First-principles data

With r2SCAN+rVV10, we obtain for a-Si₀.₆₄Zn₀.₂₄Ti₀.₁₂O₁.₇₆ (remark: a learned potential made the glass) a high-frequency dielectric constant ε∞ of 2.63 and a relative permittivity εr (static) of 6.57.

Calculations on amorphous In66Sn34 oxide with r2SCAN+rVV10 (remark: a learned potential made the glass) yield a high-frequency dielectric constant ε∞ of 4.39 and a relative permittivity εr (static) of 16.1.

With r2SCAN+rVV10, we obtain for a-Zr₀.₅₅Ti₀.₄₅O₂ (remark: a learned potential made the glass) a high-frequency dielectric constant ε∞ of 5.14 and a relative permittivity εr (static) of 26.6.

With r2SCAN+rVV10, we obtain for a-Hf₀.₅₂Si₀.₂₈La₀.₁₄Ti₀.₀₆O₁.₉₃ (remark: a learned potential made the glass) a high-frequency dielectric constant ε∞ of 3.78 and a relative permittivity εr (static) of 16.1.

Calculations on amorphous Ta59La41 oxide with r2SCAN+rVV10 (remark: a learned potential made the glass) yield a high-frequency dielectric constant ε∞ of 4.22 and a relative permittivity εr (static) of 21.7.

Calculations on a-Hf₀.₄₅Zr₀.₃₇Sc₀.₁₈O₁.₉₁ with r2SCAN+rVV10 (remark: a learned potential made the glass) yield a high-frequency dielectric constant ε∞ of 4.61 and a relative permittivity εr (static) of 22.7.

Calculations on a-Ga₀.₃₆In₀.₃₂Zn₀.₃₂O₁.₃₄ with r2SCAN+rVV10 (remark: a learned potential made the glass) yield a high-frequency dielectric constant ε∞ of 4.02 and a relative permittivity εr (static) of 14.2.

Calculations on amorphous lanthanum hafnium aluminum oxynitride (Hf/(La+Hf+Al) = 0.24, Al/(La+Hf+Al) = 0.22, N/(N+O) = 0.48) with r2SCAN+rVV10 (remark: a learned potential made the glass) yield a high-frequency dielectric constant ε∞ of 5.37 and a relative permittivity εr (static) of 26.3.

Calculations on amorphous Hf68Si32 oxynitride with 22% N with r2SCAN+rVV10 (remark: a learned potential made the glass) yield a high-frequency dielectric constant ε∞ of 4.24 and a relative permittivity εr (static) of 15.5.

With r2SCAN+rVV10, we obtain for a-Zr₀.₆₅Ta₀.₃₅O₂.₁₇₅ (remark: a learned potential made the glass) a high-frequency dielectric constant ε∞ of 4.61 and a relative permittivity εr (static) of 22.4.

Calculations on amorphous aluminum silicon oxynitride (Si/(Al+Si) = 0.15, N/(N+O) = 0.5) with r2SCAN+rVV10 (remark: a learned potential made the glass) yield a high-frequency dielectric constant ε∞ of 3.54 and a relative permittivity εr (static) of 9.52.

Calculations on a-Si₀.₆Zn₀.₄O₁.₆ with r2SCAN+rVV10 (remark: a learned potential made the glass) yield a high-frequency dielectric constant ε∞ of 2.59 and a relative permittivity εr (static) of 6.43.

With r2SCAN+rVV10, we obtain for amorphous aluminum silicon oxynitride (Si/(Al+Si) = 0.06, N/(N+O) = 0.28) (remark: a learned potential made the glass) a high-frequency dielectric constant ε∞ of 3.19 and a relative permittivity εr (static) of 8.76.

With r2SCAN+rVV10, we obtain for amorphous In46Ga24Zn20Sn10 oxide (remark: a learned potential made the glass) a high-frequency dielectric constant ε∞ of 4.19 and a relative permittivity εr (static) of 14.9.

Calculations on a-In₀.₇Mg₀.₂Sn₀.₁O₁.₄₅ with r2SCAN+rVV10 (remark: a learned potential made the glass) yield a high-frequency dielectric constant ε∞ of 4.18 and a relative permittivity εr (static) of 14.9.

Calculations on amorphous Si84B16 oxynitride with 59% N with r2SCAN+rVV10 (remark: a learned potential made the glass) yield a high-frequency dielectric constant ε∞ of 3.33 and a relative permittivity εr (static) of 6.62.

With r2SCAN+rVV10, we obtain for amorphous silicon strontium oxynitride (Sr/(Si+Sr) = 0.09, N/(N+O) = 0.6) (remark: a learned potential made the glass) a high-frequency dielectric constant ε∞ of 3.32 and a relative permittivity εr (static) of 7.53.

Calculations on a-Y₀.₄₃Zr₀.₄₃Hf₀.₁₄O₁.₇₈₅ with r2SCAN+rVV10 (remark: a learned potential made the glass) yield a high-frequency dielectric constant ε∞ of 4.37 and a relative permittivity εr (static) of 21.5.

With r2SCAN+rVV10, we obtain for amorphous aluminum silicon oxynitride (Si/(Al+Si) = 0.49, N/(N+O) = 0.22) (remark: a learned potential made the glass) a high-frequency dielectric constant ε∞ of 2.89 and a relative permittivity εr (static) of 7.32.

With r2SCAN+rVV10, we obtain for a-Zn₀.₆₃Al₀.₂₂W₀.₁Mg₀.₀₅O₁.₃₁ (remark: a learned potential made the glass) a high-frequency dielectric constant ε∞ of 3.76 and a relative permittivity εr (static) of 13.3.

Calculations on amorphous In40Zn37Zr23 oxide with r2SCAN+rVV10 (remark: a learned potential made the glass) yield a high-frequency dielectric constant ε∞ of 4.36 and a relative permittivity εr (static) of 17.9.

With r2SCAN+rVV10, we obtain for a-In₀.₅₉Ga₀.₃Ge₀.₁₁O₁.₅₅₅ (remark: a learned potential made the glass) a high-frequency dielectric constant ε∞ of 4.05 and a relative permittivity εr (static) of 13.8.

Calculations on a-Hf₀.₈₁Si₀.₁Zr₀.₀₉O₂ with r2SCAN+rVV10 (remark: a learned potential made the glass) yield a high-frequency dielectric constant ε∞ of 4.23 and a relative permittivity εr (static) of 18.3.

With r2SCAN+rVV10, we obtain for amorphous silicon boron oxynitride (B/(Si+B) = 0.48, N/(N+O) = 0.21) (remark: a learned potential made the glass) a high-frequency dielectric constant ε∞ of 2.36 and a relative permittivity εr (static) of 4.05.

Calculations on a-Ta₀.₃₅Ti₀.₀₇Te₀.₅₈O₂.₁₇₅ with r2SCAN+rVV10 (remark: a learned potential made the glass) yield a high-frequency dielectric constant ε∞ of 4.51 and a relative permittivity εr (static) of 22.3.

With r2SCAN+rVV10, we obtain for amorphous aluminum silicon oxynitride (Si/(Al+Si) = 0.46, N/(N+O) = 0.49) (remark: a learned potential made the glass) a high-frequency dielectric constant ε∞ of 3.35 and a relative permittivity εr (static) of 8.36.

With r2SCAN+rVV10, we obtain for amorphous Hf74Ta18Ge8 oxide (remark: a learned potential made the glass) a high-frequency dielectric constant ε∞ of 4.25 and a relative permittivity εr (static) of 17.5.

With r2SCAN+rVV10, we obtain for amorphous hafnium aluminum oxynitride (Al/(Hf+Al) = 0.08, N/(N+O) = 0.27) (remark: a learned potential made the glass) a high-frequency dielectric constant ε∞ of 5.19 and a relative permittivity εr (static) of 23.2.

Calculations on amorphous La92Hf8 oxide with r2SCAN+rVV10 (remark: a learned potential made the glass) yield a high-frequency dielectric constant ε∞ of 4.34 and a relative permittivity εr (static) of 27.5.

With r2SCAN+rVV10, we obtain for a-In₀.₁₈As₀.₄₄S₀.₃₈ (remark: a learned potential made the glass) a high-frequency dielectric constant ε∞ of 9.54 and a relative permittivity εr (static) of 16.6.

Calculations on amorphous hafnium silicon oxynitride (Si/(Hf+Si) = 0.25, N/(N+O) = 0.16) with r2SCAN+rVV10 (remark: a learned potential made the glass) yield a high-frequency dielectric constant ε∞ of 4.26 and a relative permittivity εr (static) of 16.0.

With r2SCAN+rVV10, we obtain for non-crystalline (Ga2O3)0.274(SnO2)0.51(ZnO)0.217 (remark: a learned potential made the glass) a high-frequency dielectric constant ε∞ of 3.98 and a relative permittivity εr (static) of 14.7.